LaY2Ru (Cmcm) was studied in r²SCAN, where its La-site V_zz equals -6.50 ×10²¹ V/m², its EFG asymmetry (La) equals 0.08, its absolute value of eQV_zz/h at the lanthanum nucleus equals 32.4 MHz, its max. NQR freq. (La) equals 6.93 MHz, its Y-site V_zz equals 2.89 ×10²¹ V/m² and its EFG asymmetry (Y) equals 0.32.

Within r²SCAN, C40 CrSi2 (P6_222) is found to have a Cr-site V_zz of -1.82 ×10²¹ V/m², an EFG asymmetry (Cr) of 0.21, an absolute value of eQV_zz/h at the chromium nucleus of 6.60 MHz, a max. NQR freq. (Cr) of 3.32 MHz, a Si-site V_zz of -1.23 ×10²¹ V/m² and an EFG asymmetry (Si) of 0.57.

Ca2Rh2Al (Immm) was studied in r²SCAN, where its Ca-site V_zz equals -3.20 ×10²¹ V/m², its EFG asymmetry (Ca) equals 0.30, its absolute value of eQV_zz/h at the calcium nucleus equals 3.15 MHz, its max. NQR freq. (Ca) equals 0.669 MHz, its Rh-site V_zz equals -13.2 ×10²¹ V/m² and its EFG asymmetry (Rh) equals 0.15.

Ti2IrCu (Cmcm) was studied in r²SCAN, where its Ti-site V_zz equals -1.62 ×10²¹ V/m², its EFG asymmetry (Ti) equals 0.78, its absolute value of eQV_zz/h at the titanium nucleus equals 9.65 MHz, its max. NQR freq. (Ti) equals 1.93 MHz, its Cu-site V_zz equals 1.43 ×10²¹ V/m² and its EFG asymmetry (Cu) equals 0.22.

CaZr2Zn6 (P6/mmm) was studied in r²SCAN, where its Zr-site V_zz equals -9.05 ×10²¹ V/m², its EFG asymmetry (Zr) equals 0.00, its absolute value of eQV_zz/h at the zirconium nucleus equals 38.5 MHz, its max. NQR freq. (Zr) equals 11.6 MHz, its Zn-site V_zz equals 6.17 ×10²¹ V/m² and its EFG asymmetry (Zn) equals 0.52.

SrMg2Pd2Sn2 (R-3m) was studied in r²SCAN, where its Sr-site V_zz equals 0.12 ×10²¹ V/m², its EFG asymmetry (Sr) equals 0.00, its absolute value of eQV_zz/h at the strontium nucleus equals 0.905 MHz, its max. NQR freq. (Sr) equals 0.151 MHz, its Mg-site V_zz equals 0.88 ×10²¹ V/m² and its EFG asymmetry (Mg) equals 0.00.

Within r²SCAN+U+rVV10, Cs2RbFeCl6 (Fm-3m) is found to have a Cl-site V_zz of 9.47 ×10²¹ V/m², an EFG asymmetry (Cl) of 0.00, an absolute value of eQV_zz/h at the chlorine nucleus of 18.7 MHz and a max. NQR freq. (Cl) of 9.35 MHz.

Ni3Cu3Zn2B (P-62m) was studied in r²SCAN, where its Ni-site V_zz equals -2.45 ×10²¹ V/m², its EFG asymmetry (Ni) equals 0.42, its absolute value of eQV_zz/h at the nickel nucleus equals 9.61 MHz, its max. NQR freq. (Ni) equals 4.95 MHz, its Cu-site V_zz equals 1.70 ×10²¹ V/m² and its EFG asymmetry (Cu) equals 0.02.

Within r²SCAN, Y2Ir3CuP4 (P-4m2) is found to have an Y-site V_zz of 1.43 ×10²¹ V/m², an EFG asymmetry (Y) of 0.38, a Cu-site V_zz of 0.39 ×10²¹ V/m², an EFG asymmetry (Cu) of 0.00, an absolute value of eQV_zz/h at the copper nucleus of 2.10 MHz and a max. NQR freq. (Cu) of 1.05 MHz.

CaRh2Al3 (Cmcm) was studied in r²SCAN, where its Ca-site V_zz equals -2.43 ×10²¹ V/m², its EFG asymmetry (Ca) equals 0.46, its absolute value of eQV_zz/h at the calcium nucleus equals 2.40 MHz, its max. NQR freq. (Ca) equals 0.502 MHz, its Rh-site V_zz equals -11.4 ×10²¹ V/m² and its EFG asymmetry (Rh) equals 0.11.

Within r²SCAN, La3AgGa3Ge2 (P-62m) is found to have a Ga-site V_zz of -4.93 ×10²¹ V/m², an EFG asymmetry (Ga) of 0.44, an absolute value of eQV_zz/h at the gallium nucleus of 20.4 MHz, a max. NQR freq. (Ga) of 10.5 MHz, a Ge-site V_zz of -15.0 ×10²¹ V/m² and an EFG asymmetry (Ge) of 0.00.

Within r²SCAN, Rb2TlPaF8 (I-4m2) is found to have a Tl-site V_zz of -2.99 ×10²¹ V/m², an EFG asymmetry (Tl) of 0.00, a Pa-site V_zz of -0.43 ×10²¹ V/m², an EFG asymmetry (Pa) of 0.00, a F-site V_zz of 4.95 ×10²¹ V/m² and an EFG asymmetry (F) of 0.12.

FePCl8 (Pbcm) was studied in r²SCAN+U+rVV10, where its Fe-site V_zz equals -1.15 ×10²¹ V/m², its EFG asymmetry (Fe) equals 0.78, its P-site V_zz equals 0.21 ×10²¹ V/m² and its EFG asymmetry (P) equals 0.26.

Y6AuSe3S2 (C2/m) was studied in r²SCAN, where its S-site V_zz equals 0.75 ×10²¹ V/m², its EFG asymmetry (S) equals 0.17, its absolute value of eQV_zz/h at the sulfur nucleus equals 1.25 MHz and its max. NQR freq. (S) equals 0.630 MHz.

Sc3In3ZrSe8 (R-3m) was studied in r²SCAN+rVV10, where its Sc-site V_zz equals -0.50 ×10²¹ V/m², its EFG asymmetry (Sc) equals 0.90, its absolute value of eQV_zz/h at the scandium nucleus equals 2.64 MHz, its max. NQR freq. (Sc) equals 0.517 MHz and its In-site V_zz equals -2.98 ×10²¹ V/m².

Within r²SCAN, YPtSi (I4_1md) is found to have an Y-site V_zz of -1.57 ×10²¹ V/m², an EFG asymmetry (Y) of 0.24, a Si-site V_zz of 2.33 ×10²¹ V/m² and an EFG asymmetry (Si) of 0.37.